Simulation summary

HSE06 hybrid DFT predicts that Li$_{4}$FeAlO$_{6}$ (lithium iron aluminum oxide) in C2 has a largest unsigned sphere-projected magnetic moment among iron sites of 2.75 Bohr magnetons.

HSE06 hybrid DFT gives a Mg monovacancy in Mg$_{2}$Ti$_{3}$O$_{8}$ (magnesium titanium oxide) in P6$_{3}$mc (2b site (1/3, 2/3, 0)) a (+4/+3) CTL above the VBM of 1.07 eV, a (+4/+3) CTL below the CBM of 3.32 eV, a (+3/+2) CTL above the VBM of 1.49 eV, a (+3/+2) CTL below the CBM of 2.91 eV, a (+2/-2) CTL above the VBM of 1.61 eV and a (+2/-2) CTL below the CBM of 2.78 eV.

r2SCAN with HSE06 band edges predicts that a substitutional Si impurity at the As site in Ba$_{3}$(AsO$_{4}$)$_{2}$ in R$\bar{3}$m (remark: further charges may be stable) has a (0/-1) CTL above the VBM of 1.57 eV and a (0/-1) CTL below the CBM of 4.71 eV.

r2SCAN meta-GGA predicts that SrRu$_{2}$Ga$_{2}$C (strontium ruthenium gallium carbide) in P4/mmm has a rigidity modulus of 96 GPa and an elastic modulus (E) of 234 GPa.